{"compound": "HfTaF6", "space_group": "Fm-3m", "method": "LDA", "remark": "doubtful: it includes the strain energy of another functional's geometry", "ΔEf [eV/atom]": -3.01}
{"compound": "tetragonal Hf₂Pt₂InSb (hafnium platinum indium antimonide)", "space_group": "P4̄m2", "method": "GGA-PBEsol", "ΔEf [eV/atom]": -0.90}
{"compound": "Ba6BiAs2Br3", "space_group": "C2/m", "method": "r2SCAN+rVV10", "ΔEf [eV/atom]": -1.82}
{"compound": "rhombohedral Hf₃SeS₅", "space_group": "R3", "method": "r2SCAN+D3(BJ)", "ΔEf [eV/atom]": -1.83}
{"compound": "YMg8Ag4", "space_group": "I4/mmm", "method": "r²SCAN", "ΔEf [eV/atom]": -0.17}
{"compound": "cubic ordered V₃Ge₀.₅Si₀.₅", "space_group": "Pm3̄", "method": "r²SCAN", "ΔEf [eV/atom]": -0.45}
{"compound": "tetragonal Y-Sc-Hf compound YScHf", "space_group": "I4mm", "method": "rVV10", "remark": "doubtful: it includes the strain energy of another functional's geometry", "ΔEf [eV/atom]": 0.11}
{"compound": "In4AlP4Bi", "space_group": "Imm2", "method": "BEEF-vdW", "remark": "doubtful: it includes the strain energy of another functional's geometry", "ΔEf [eV/atom]": -0.17}
{"compound": "monoclinic Sr₂InTaO₆ (strontium indium tantalum oxide)", "space_group": "P2₁/c", "method": "r²SCAN", "ΔEf [eV/atom]": -2.98}
{"compound": "PbS2", "space_group": "P-3m1", "method": "r2SCAN+rVV10", "ΔEf [eV/atom]": -0.09}
{"compound": "tetragonal NaMg₄V₃O₁₂ (sodium magnesium vanadium oxide)", "space_group": "I4̄2d", "method": "r²SCAN", "ΔEf [eV/atom]": -2.80}
{"compound": "InAlPSb", "space_group": "R3m", "method": "PET-MAD-S 1.6 (machine-learned potential)", "ΔEf [eV/atom]": -0.27}
{"compound": "triclinic CdAl₂SeTe₃", "space_group": "P1", "method": "GGA-PBEsol", "ΔEf [eV/atom]": -0.49}
{"compound": "tetragonal Ca₂MgO₂Br₂", "space_group": "I4/mmm", "method": "r2SCAN+rVV10", "ΔEf [eV/atom]": -2.73}
{"compound": "trigonal W₂Pb₂S₅Se₃", "space_group": "P3m1", "method": "HSE", "remark": "doubtful: it includes the strain energy of another functional's geometry", "ΔEf [eV/atom]": -0.02}
{"compound": "hexagonal Hf₂Mn₃Ge (hafnium manganese germanide)", "space_group": "P6₃/mmc", "method": "r²SCAN", "ΔEf [eV/atom]": -0.36}